Calculations on VAsO4 (Cmcm) with r2SCAN+U yield a conventional cell volume (Z = 4) of 277.9 Å³. Calculations on Cd4Se3S (I-42m) with r2SCAN yield a unit cell volume of 447.0 Å³, a number of formula units Z of 2 and a volume per atom of 27.94 Å³. With r2SCAN, we obtain for orthorhombic Zr2MgCaO6 (Pmn21) a unit-cell volume (20 atoms) of 244.0 Å³ and a volume per atom of 12.20 Å³. Calculations on hexagonal Rh3Hf3SiGe2 (P-6) with PET-MAD-S 1.6 (machine-learned potential) yield a cell volume (Z = 1) of 144.5 Å³. Calculations on trigonal SiAsH (P3m1) with r2SCAN+D3(BJ) yield a volume of the conventional unit cell (Z = 1) of 57.28 Å³. Calculations on HfNiSi (Pnma) with PBEsol yield a cell volume (12 atoms) of 170.8 Å³ and a volume per atom of 14.23 Å³. Calculations on cubic Ca4Po3Te (Pm-3m) with PBEsol yield a unit cell volume of 264.2 Å³ and a number of atoms in the cell of 8. Calculations on orthorhombic TiIrSi2 (Pmn21) with PBE yield a cell volume V (Z = 2) of 121.4 Å³ and a volume per atom of 15.18 Å³. With r2SCAN+rVV10, we obtain for tetragonal In8AuSc2 (P4/mmm) a volume of the conventional unit cell of 249.9 Å³ and a number of atoms in the cell of 11. Calculations on trigonal HfNiBeS4 (P3m1) with r2SCAN+rVV10 yield a volume of the unit cell of 1351 Å³, a number of formula units Z of 11 and a volume per atom of 17.55 Å³. With r2SCAN-L, we obtain for CaScCu2Si2 (P-3m1) a volume of the unit cell of 105.5 Å³ and a number of atoms in the cell of 6. With r2SCAN, we obtain for tetragonal Zn3AuLa4 (P4/mmm) a cell volume V (Z = 1) of 212.3 Å³. With r2SCAN, we obtain for rhombohedral Ga4Cu2PdSr (R-3m) a unit cell volume (hexagonal axes) of 432.2 Å³ and a number of formula units Z of 3. Calculations on WMoO6 (P21) with r2SCAN+rVV10 yield a unit cell volume of 202.9 Å³ and a number of atoms in the cell of 16. Calculations on tetragonal lead molybdate (I41/amd) with r2SCAN yield a volume of the conventional unit cell of 411.1 Å³ and a number of formula units Z of 4. With revTPSS, we obtain for orthorhombic Pb3HgSe2Te2 (Cmmm) a unit cell volume (Z = 2) of 484.9 Å³ and a volume per atom of 30.30 Å³. Calculations on orthorhombic MoHfB4 (Immm) with r2SCAN+D3(BJ)-ATM+SOC yield a cell volume V of 110.3 Å³, a number of formula units Z of 2 and a volume per atom of 9.190 Å³. With PBEsol, we obtain for Cu2Sb (P4/nmm) a cell volume V (Z = 2) of 94.92 Å³. Calculations on orthorhombic Ga5NP3As (Imm2) with GFN1-xTB (tight binding) yield a unit cell volume (20 atoms) of 413.9 Å³ and a volume per atom of 20.69 Å³. With MACE-MPA-0 (machine-learned potential), we obtain for rhombohedral magnesium metastannate (R3c) a unit cell volume (hexagonal axes, 30 atoms) of 346.1 Å³. With rVV10, we obtain for monoclinic AuPS2 (Cm) a unit-cell volume (Z = 2) of 180.4 Å³. Calculations on monoclinic Al4AsSbBi2 (P2/m) with HSE06 yield a unit cell volume of 185.5 Å³, a number of formula units Z of 1 and a volume per atom of 23.19 Å³. With TM, we obtain for orthorhombic PdIrSi2 (Pmc21) a unit cell volume of 114.1 Å³, a number of formula units Z of 2 and a volume per atom of 14.26 Å³. With vdW-DF-cx, we obtain for Mg3IrAu2 (P4/mmm) a unit cell volume of 98.98 Å³ and a number of atoms in the cell of 6.